Calculated properties

LiNaSe$_{2}$ (space group P3m1) was studied in r²SCAN, where its unit cell volume equals 361.5 Å³, its number of formula units Z equals 4 and its volume per atom equals 22.59 Å³.

MgBaCO$_{3}$F$_{2}$ (space group P6$_{3}$/m) was studied in r²SCAN, where its volume of the unit cell equals 199.4 Å³, its number of formula units Z equals 2 and its volume per atom equals 12.46 Å³.

Within r²SCAN+U, Mo$_{16}$GdO$_{44}$ (space group P1) is found to have a unit cell volume (Z = 1) of 955.3 Å³ and a volume per atom of 15.66 Å³.

Within r²SCAN, GaOs$_{2}$Ta$_{2}$ (space group R$\bar{3}$m) is found to have a unit-cell volume (hexagonal axes, Z = 6) of 465.0 Å³ and a volume per atom of 15.50 Å³.